With r2SCAN, we obtain for Fe3Ni3Rh2 (#47) a reflectance (450 nm) of 62 %, a reflectance (550 nm) of 65 %, a reflectance (633 nm) of 64 % and a reflectance (650 nm) of 63 %. Calculations on scandium nitride (100) on tin dioxide (100) with r2SCAN+rVV10 with HSE06 band edges yield a valence offset (film less substrate) of 2.58 eV and a conduction offset (film less substrate) of 0.646 eV. With r2SCAN+rVV10, we obtain for terbium arsenide (100) on top of RbDyS2(0001) (remark: this method failed a lab check: work of separation) a work of separation of 0.243 J/m². Calculations on KOF (#107) with r2SCAN+rVV10 yield a volume of 16 Å³/atom. Calculations on the (114) surface of W3FeB3 (Cmcm) with r2SCAN yield a surface energy of 3.1 J/m2. With r2SCAN, we obtain for NbRh5Zn2 (I4/mmm) a unscreened plasma energy of free electrons of 3.97 eV, a least unscreened plasma energy over polarisations of 3.72 eV, a lowest plasmon of 21.25 eV, a plasmonic quality −ε1/ε2 at 633 nm of 0.02, a sunlight absorbed by an opaque piece of 35 % and a daylight through a 10 nm film of 11 %. With an estimate of Ce³⁺'s light (r2SCAN+U ΔSCF and a learned potential's force constants), we obtain for Rb2GdScO4 (#58) an estimated Stokes shift of Ce³⁺ of 0.30 eV and an estimated width of each of Ce³⁺'s two emission bands at 300 K of 242 meV. Calculations on V2Al3 (#12) with HSE06 (remark: without LO-TO splitting) yield a highest zone-center phonon frequency of 380 cm-1. Calculations on NbNiGa (#216) with HSE06 yield a calculated band gap of 0.2 eV. Calculations on beta-Ag3VO4 with r2SCAN + spin-orbit coupling (remark: The undoped crystal's own electrons and holes change the coefficient by 10 μV/K or more up to 10¹⁸ per cm³ at 600 K and up to 10¹⁹ at 900 K, and the second set's often at heavier doping and lower temperature too. Those values, of which some even have their sign reversed, hang on the gap, and on giving electrons and holes the same relaxation time. r2SCAN usually makes a gap too narrow. HSE06 gives these bands a gap of 1.98 eV) yield a undoped conductivity over relaxation time (a, 600 K) of 0.0030 ×10¹⁸ per Ω m s, a undoped conductivity over relaxation time (a, 900 K) of 0.081 ×10¹⁸ per Ω m s, a undoped conductivity over relaxation time (c, 600 K) of 0.0026 ×10¹⁸ per Ω m s and a undoped conductivity over relaxation time (c, 900 K) of 0.071 ×10¹⁸ per Ω m s. Calculations on C11H12Br2N2Pd (#2) with r2SCAN+rVV10 yield a nearest neighbours (H–C) of 1.08 Å, a nearest neighbours (N–C) of 1.33 Å, a nearest neighbours (C–C) of 1.37 Å, a nearest neighbours (Pd–C) of 1.94 Å and a nearest neighbours (Pd–Br) of 2.46 Å. With HSE06+D3, we obtain for epsilon-InSe (P-6m2) (-3% uniaxial strain along [0001]) a volume of 29 Å³/atom. With r2SCAN, we obtain for Ni9CuAl2 (#123) a width of hyperbolic range of 0.00 eV and a mean interband ε2 from 800 to 2500 nm of 53. With r2SCAN, we obtain for SrSiO3 (Pm-3m) an energy above hull of 278 meV/atom, a cohesive energy of 5.99 eV/atom and a density of 5.55 g/cm³. As measured, SrSiO3 (monoclinic, C2/c) has a density of 3.65 g/cm³. With r2SCAN, we obtain for NaGaSi2O6 (#15) a rms displacement along one axis at 0 K (Na) of 0.064 Å, a rms displacement along one axis at 0 K (Ga) of 0.036 Å, a rms displacement along one axis at 0 K (Si) of 0.039 Å and a rms displacement along one axis at 0 K (O) of 0.054 Å. Calculations on TlHfH2Cl8 (C2/m) with r2SCAN+rVV10 yield an interband ε2 (0.5 eV) of 0.00, an interband ε2 (0.75 eV) of 0.00, an interband ε2 (1 eV) of 0.01, an interband ε2 (1.25 eV) of 0.07, an interband ε2 (1.5 eV) of 0.20 and an interband ε2 (2 eV) of 0.42. Calculations on crystalline Ta3W on amorphous HfO2 with r2SCAN with HSE06 band edges (remark: a learned potential made the glass; doubtful) yield a hole barrier of 4.093 eV. Calculations on R-3m MgB9N(0001) on P42/mnm SnO2(101) with r2SCAN+rVV10 yield a work of separation of 3.09 J/m², a shortest distance across of 1.40 Å and an interface dipole of -1.02 eV. Calculations on InAlCr2O6 (R3) with r2SCAN+U yield an electron mass (in the ab plane) of 2.1 m_e and an electron mass (along c) of 3.0 m_e. With r2SCAN+rVV10, we obtain for CoNbTe2 (#156) an energy above hull of 0.0 meV/atom, a cohesive energy of 4.64 eV/atom, a density of 7.13 g/cm³ and a formation energy with spin-orbit coupling of -0.444 eV/atom. With r2SCAN+rVV10 with HSE06 band edges, we obtain for 1L-magnesium bromide/1L-platinum dioxide an electron barrier from the lower sheet into the upper of 2.66 eV. With r2SCAN+rVV10, we obtain for a (010)-oriented surface of Ba7B4S13 (#15) (top layer S, then 2 S) a filled surface states above valence top of 0.37 eV and a tensile surface stress averaged over directions of 0.5 N/m. With r2SCAN+rVV10, we obtain for K3Ac2BiSe6 (#12) an energy above hull of 6 meV/atom, a cohesive energy of 4.13 eV/atom, a density of 5.32 g/cm³ and a formation energy with spin-orbit coupling of -1.673 eV/atom. Calculations on 1T-PtS2 (P-3m1) with r2SCAN + spin-orbit coupling (remark: The undoped crystal's own electrons and holes change the coefficient by 10 μV/K or more up to 10¹⁸ per cm³ at 600 K and up to 10¹⁹ at 900 K, and the second set's often at heavier doping and lower temperature too. Those values, of which some even have their sign reversed, hang on the gap, and on giving electrons and holes the same relaxation time. r2SCAN usually makes a gap too narrow. HSE06 gives these bands a gap of 1.29 eV) yield a undoped conductivity over relaxation time (a, 600 K) of 0.0069 ×10¹⁸ per Ω m s, a undoped conductivity over relaxation time (a, 900 K) of 0.21 ×10¹⁸ per Ω m s, a undoped conductivity over relaxation time (c, 600 K) of 0.0064 ×10¹⁸ per Ω m s and a undoped conductivity over relaxation time (c, 900 K) of 0.18 ×10¹⁸ per Ω m s. With r2SCAN + spin-orbit coupling, we obtain for Cs2RbTlCl4 (#10) a valence spin splitting of 0.00 meV, a valence spin splitting coefficient α of 0.00 eV Å, a conduction spin splitting of 0.00 meV and a conduction spin splitting coefficient α of 0.00 eV Å. With r2SCAN, we obtain for CaGd3LuSi3O13 (#173) a density of 6.22 g/cm³, an energy above competing phases of 4 meV/atom and a cohesive energy of 6.83 eV/atom. Calculations on Pd14CuAu (#38) with r2SCAN yield a net magnetic moment of 0.3 μB/atom. With r2SCAN, we obtain for Y2H2TeSe (P-3m1) a field gradient Vzz (Y) of 3.89 ×10²¹ V/m², a field gradient's asymmetry (Y) of 0.00, a field gradient Vzz (H) of -0.41 ×10²¹ V/m², a field gradient's asymmetry (H) of 0.00, a quadrupole coupling size (H) of 0.029 MHz and a highest NQR line (H) of 0.021 MHz. Calculations on a (110)-oriented film of TaRh2Al (about 10 Å thick, with Sn for the outermost Al) with r2SCAN yield a density of states within about 0.2 eV of the Fermi level of 0.559 states/eV per atom. With r2SCAN, we obtain for Ca2GaPN4 (#31) a density of 3.74 g/cm³, an energy above competing phases of 206 meV/atom and a cohesive energy of 4.65 eV/atom. With PBEsol+DMFT, we obtain for Y2Mn3FeSi4 (P-4m2) a largest lasting moment of a d shell in the paramagnet of 2.011 μB and a largest instantaneous moment of a d shell of 2.594 μB. With HSE06 + spin-orbit coupling, we obtain for GaP0.375Sb0.625/In0.8125Al0.1875As0.3125P0.6875 on InP(001) an electron barrier from the first layer into the second of -0.322 eV, a hole barrier from the first layer into the second of 0.756 eV, a calculated first layer's gap of 0.979 eV and a calculated second layer's gap of 1.413 eV.